Calculated properties

crystal	space group	system	method	electronic heat capacity coefficient γ [mJ/(mol K²)]
Ta2Ni	I4/mmm	-	PBEsol+DMFT	7.404
La2Ru2Al	No. 71	-	PBEsol+DMFT	7.620
NiPt3Ag5	No. 44	-	PBEsol+DMFT	17.613
V2B	No. 140	-	PBEsol+DMFT	5.367
Ti3Ge	No. 223	-	PBEsol+DMFT	17.504
D022 VPt3	-	ε_biax = +3% in the (100) plane, all other strains zero	PBEsol+DMFT	19.436
W4Ru3Co	No. 139	keeping the Ta4Ru3Co lattice	PBEsol+DMFT	72.816
Ru5Ni2Si4	No. 156	keeping the Ru5Ni2Ge4 lattice	PBEsol+DMFT	35.22